Computed values

With r²SCAN+U+rVV10, we obtain for monoclinic MnNiCsCl6 [#5] an energy above hull of 65 meV/atom and a density of 2.93 g/cm³.
Calculations on Pd2NiAl [I4/mmm] with r2SCAN yield a mean Bader basin volume (Pd) of 17.9 Å³, a mean Bader basin volume (Ni) of 11.4 Å³ and a mean Bader basin volume (Al) of 6.3 Å³.
Calculations on tetragonal ordered In0.5Ga0.5Sb [#115] with PBEsol yield an energy of formation of 0.03 eV/atom.
Calculations on tetragonal Zn2Co6CN [#123] with r2SCAN yield a site moments (Zn) of -0.06 μB, a site moments (C) of -0.04 μB and a site moments (N) of 0.10 μB.
Calculations on Ni3Pd3S8 [R-3m] with r2SCAN (remark: metallic, and in good metals electrons carry most of the heat) yield a bulk over shear modulus of 3.73, a longitudinal sound speed of 5.38 km/s, a transverse sound speed of 2.39 km/s, a mean sound speed of 2.70 km/s, a Debye temperature of 315 K and a minimum lattice thermal conductivity of 0.87 W/(m K).
Calculations on tetragonal SnYGe2 [#123] with r2SCAN yield a unscreened plasma energy of free electrons of 7.60 eV, a least unscreened plasma energy over polarisations of 7.18 eV, a lowest plasmon of 15.27 eV, a plasmonic quality −ε1/ε2 at 633 nm of 0.79, a sunlight absorbed by an opaque piece of 23 % and a daylight through a 10 nm film of 17 %.
With r2SCAN, we obtain for La4Pt2Au [I41/amd] an electrons per atom (filled shells, La 5d) of 2.1, a band centre from the Fermi level (filled shells, La 5d) of -2.26 eV, an electrons per atom (filled shells, La 4f) of 0.2, a band centre from the Fermi level (filled shells, La 4f) of -2.48 eV, an electrons per atom (filled shells, Pt 5d) of 8.9 and a band centre from the Fermi level (filled shells, Pt 5d) of -3.75 eV.
Calculations on rhombohedral NiPtTi2Si2 [#160] with HSE12s yield an onset of strong absorption (10 per μm) of 1.830 eV, a reflectance at 589 nm of 51.27 %, a refractive index at 589 nm of 5.696, an extinction coefficient at 589 nm of 1.387, a refractive index at 193 nm of 2.002 and an extinction coefficient at 193 nm of 2.159.
With r2SCAN, we obtain for tetragonal Pd12Fe3Cr [#123] a field gradient Vzz (Cr) of -1.35 ×10²¹ V/m², a field gradient's asymmetry (Cr) of 0.00, a quadrupole coupling size (Cr) of 4.89 MHz and a highest NQR line (Cr) of 2.44 MHz.
Calculations on tetragonal ZrScSi2As2 [#99] with HISS yield a lowest optical phonon at the zone centre (negative if imaginary) of 73.63 cm⁻¹.
Calculations on cubic Cu3Rh [#221] with r2SCAN yield a states at the Fermi level of 0.72 per eV per atom.
Calculations on orthorhombic AlRu2Sc2 [#71] with r2SCAN yield a unscreened plasma energy of free electrons of 3.77 eV, a least unscreened plasma energy over polarisations of 3.32 eV, a lowest plasmon of 14.70 eV, a sunlight absorbed by an opaque piece of 41 %, a daylight through a 10 nm film of 23 % and a width of hyperbolic range of 0.00 eV.
With r2SCAN, we obtain for tetragonal ordered Hg0.5Zn0.5S [#115] an electron density of states mass of 0.12 m_e, an effective density of conduction states at 300 K of 1e+18 per cm³, a distance to the next conduction band of 3.00 eV, a hole mass of 0.65 m_e, a hole density of states mass of 1.3 m_e and an effective density of valence states at 300 K of 3.6e+19 per cm³.
Calculations on BaGaON [Pca21] with r2SCAN yield a mean Bader charge (Ba) of 1.50 e, a mean Bader charge (Ga) of 1.64 e, a mean Bader charge (O) of -1.44 e and a mean Bader charge (N) of -1.70 e.
Calculations on monoclinic CsMo2O13P3 [#13] with r²SCAN+U yield an electrons per atom (filled shells, O 2p) of 4.9 and a band centre from the valence band top (filled shells, O 2p) of -3.92 eV.
Calculations on tetragonal Mg3La2Ca [#123] with r2SCAN yield a nearest neighbours (La–Mg) of 3.42 Å and a nearest neighbours (Ca–Mg) of 3.45 Å.